{"compound": "Zr3GeCN", "space_group": "P-3m1", "method": "r2SCAN", "average volume per atom [A^3/atom]": 15.0}
{"compound": "TiSi3O8", "space_group": "Immm", "method": "RPA@r2SCAN", "formation energy per atom [eV/atom]": -2.92}
{"compound": "LaAu2Sn2", "space_group": "I4/mmm, #139", "method": "r2SCAN", "average Bader charge of La [e]": 1.70, "average Bader charge of Au [e]": -1.07, "average Bader charge of Sn [e]": 0.22}
{"compound": "LaZnPb", "space_group": "P63mc, #186", "method": "LDA", "remark": "doubtful: it includes the strain energy of another functional's geometry", "formation energy per atom [eV/atom]": -0.46}
{"compound": "IrNi3", "space_group": "Imm2, #44", "method": "r2SCAN", "density of states within about 0.4 eV of the Fermi energy [states/eV per atom]": 1.289, "degree of spin polarisation around EF [%]": -53.57, "maximum site-projected spin moment [μ_B]": 0.780}
{"compound": "Co7Pd", "space_group": "P-6m2, #187", "method": "MACE-MPA-0 (machine-learned potential)", "lowest ω_opt(Γ) (< 0 if imaginary) [cm⁻¹]": 98.32}
{"compound": "Ta4NbRe3", "space_group": "P4/mmm", "system": "(111) surface", "method": "PBEsol", "work function φ [eV]": 4.46}
{"compound": "gallium germanium telluride", "space_group": "R-3m, #166", "method": "r2SCAN+D4", "crystal density [g/cm3]": 5.30, "formation energy ΔEcp relative to the most competing phases [meV per atom]": 363, "total DOS at the Fermi energy [per eV per atom]": 0.32, "lab value": "density 5.46 g/cm³ (rhombohedral, calculated from lattice parameters, X-ray)"}
{"compound": "V4Ru3Ir", "space_group": "Pmmm, #47", "system": "recoil-free γ-ray resonance absorption by ruthenium-99", "method": "r2SCAN", "average isomer shift relative to Ru metal [mm/s]": 0.04}
{"compound": "Cu2InAlS4", "space_group": "I-4, #82", "method": "r2SCAN", "rms vibrational amplitude of sulfur in the c direction at 298 K [Å]": 0.094, "√⟨u_⊥c²⟩ of S at 298 K [Å]": 0.093}
{"compound": "Hf4WC2N3", "space_group": "I4mm", "method": "PBEsol", "average volume per atom [A^3/atom]": 11.3}
{"compound": "Ba2PtAu3Sn4", "space_group": "P-4m2, #115", "method": "r2SCAN", "unscreened free-electron (Drude) plasma energy [eV]": 4.70, "minimum unscreened plasma energy over polarizations [eV]": 3.07, "energy of the lowest plasmon mode [eV]": 11.26, "−ε1/ε2 at 633 nm": 0.39, "solar energy absorption of an opaque layer [%]": 39, "VLT (10 nm film) [%]": 34}
{"compound": "Cu2InAlO4", "space_group": "Pmma", "system": "Pb substituting for Cu (site 1 of 2), 1 in 8", "method": "LDA", "calculated HOMO-LUMO gap [eV]": 0.000}
{"compound": "RhNi2Cu2Al5", "space_group": "P4mm, #99", "method": "PBEsol+SOC", "density of states within about 0.2 eV of the Fermi energy [states/eV per atom]": 0.350}
{"compound": "ZnFeF5", "space_group": "P-1, #2", "method": "r2SCAN+U", "⟨V_Bader⟩(Zn) [Å³]": 9.1, "⟨V_Bader⟩(Fe) [Å³]": 7.2, "⟨V_Bader⟩(F) [Å³]": 14.3}
{"compound": "Nb4Zn", "space_group": "Fmmm, #69", "method": "r2SCAN", "principal EFG component Vzz at the Zn site [×10²¹ V/m²]": -5.96, "Zn-site field-gradient asymmetry parameter": 0.41, "absolute value of the nuclear quadrupole coupling constant of zinc [MHz]": 17.6, "highest ν_NQR(Zn) [MHz]": 5.11}